Simulation summary

Formula  Symmetry  System  Theory  Result
Ca2CuFeO3Se  P4/nmm  -  r2SCAN meta-GGA  Neel temperature 452 K; mean field temperature 1050 K; Curie Weiss temperature -1060 K; magnon bandwidth 114 meV; fastest magnon speed 47 km/s
Al2O3  Pbca  T/K = 300  r2SCAN meta-GGA  median free path (heat carriers) 46 nm; median speed (heat carriers) 6.1 km/s; median lifetime (heat carriers) 6.0 ps